First-principles data

1. S7SeV2W2 [Pm, no. 6]: PBE+D3(BJ) cell volume 206.5 Å³, number of atoms in the cell 12, volume per atom 17.21 Å³
2. Ti-Pd-In compound TiPdIn [P63/mmc, no. 194]: PET-OMAD-S (machine-learned potential) cell volume (6 atoms) 101.0 Å³
3. strontium oxyorthosilicate (Sr3SiO5) [I4/mcm, no. 140]: GGA-PBE cell volume 524.9 Å³, number of atoms in the cell 36
4. Pd-Ag-Bi compound Pd4Ag3Bi2 [P-3m1, no. 164]: r²SCAN cell volume (Z = 1) 163.2 Å³, volume per atom 18.13 Å³
5. CdPbF6 (cadmium lead fluoride) [R-3, no. 148]: optPBE-vdW cell volume (hexagonal axes) 380.9 Å³, number of formula units Z 3, volume per atom 15.87 Å³
6. AlGaS2 (aluminum gallium sulfide) [Cm, no. 8]: SevenNet-l3i5+D3(BJ) (machine-learned potential) cell volume 516.1 Å³, number of formula units Z 6
7. Fe-Cu-Ni compound Fe2CuNi [P4/mmm, no. 123]: GGA-PBE cell volume (Z = 1) 46.58 Å³
8. barium manganese arsenide (BaMn2As2) [I4/mmm, no. 139]: SevenNet-0 (machine-learned potential) cell volume (Z = 2) 209.7 Å³
9. AlThF7 (aluminum thorium fluoride) [P212121, no. 19]: r²SCAN cell volume 498.2 Å³, number of formula units Z 4
10. S4Te2Zr3 [P-3m1, no. 164]: r²SCAN+rVV10 cell volume (9 atoms) 229.4 Å³, volume per atom 25.49 Å³
11. LaAuO3 (lanthanum gold oxide) [P21/m, no. 11]: GGA-PBEsol cell volume 154.4 Å³, number of formula units Z 2
12. LaGa2Ge2 (lanthanum gallium germanide) [I4/mmm, no. 139]: GGA-PBEsol cell volume (10 atoms) 206.5 Å³
13. Mg-Rh-Pd-Cu compound MgRhPdCu [F-43m, no. 216]: r²SCAN cell volume 222.7 Å³, number of formula units Z 4
14. LaYNi2O5 (lanthanum yttrium nickel oxide) [Pm, no. 6]: r²SCAN+rVV10 cell volume (18 atoms) 218.7 Å³, volume per atom 12.15 Å³
15. Ag2TiCrS4 (silver titanium chromium sulfide) [P2/m, no. 10]: r²SCAN (remark: doubtful) cell volume 156.6 Å³, number of atoms in the cell 8, volume per atom 19.58 Å³
16. B4SbAsP2 [Pm]: HSE cell volume 215.5 Å³, number of formula units Z 2